First-principles data

Sc₄GeSe₃ [I4/mmm, no. 139] was studied in r2SCAN+rVV10, where its cell volume V (16 atoms) equals 325.0 Å³. LiMn₂O₄ [P4̄m2, no. 115] was studied in r2SCAN+U, where its unit-cell volume (Z = 4) equals 283.4 Å³. Within r2SCAN meta-GGA, Co2PdPt [P4/mmm] is found to have a unit cell volume (4 atoms) of 53.40 Å³ and a volume per atom of 13.35 Å³. Ag2ZnSiSSe3 [Cm] was studied in r2SCAN meta-GGA, where its cell volume V equals 745.9 Å³ and its number of atoms in the cell equals 32. Within MACE-MPA-0 (machine-learned potential), B19 VPt is found to have a unit cell volume (Z = 2) of 57.27 Å³. Si2STe2Se [Cm] was studied in HSE06+D3, where its volume of the unit cell equals 398.1 Å³ and its number of atoms in the cell equals 12. ReMoP₂I₂ [Pmc2₁, no. 26] was studied in r2SCAN+D3(BJ), where its unit cell volume (12 atoms) equals 268.7 Å³. Within r2SCAN meta-GGA, SrAu₂Sn₂ [I4/mmm, no. 139] is found to have a unit cell volume of 256.3 Å³ and a number of atoms in the cell of 10.